Calculated properties

ordered Mg₀.₅Zn₀.₅In₂O₄ [R3m] by PET-MAD-S 1.6 (machine-learned potential) -> minimum optical phonon frequency ω_min at the Γ point (imaginary modes negative) 93.14 cm^-1, average κ_L at room temperature 14.42 W/mK, lattice thermal conductivity κ_⊥ (normal to c) at room temperature 14.57 W/mK, c-axis lattice thermal conductivity at room temperature 14.13 W/mK, lattice thermal conductivity (κ_xx + κ_yy + κ_zz)/3 at room temperature with one isotope per element 14.51 W/mK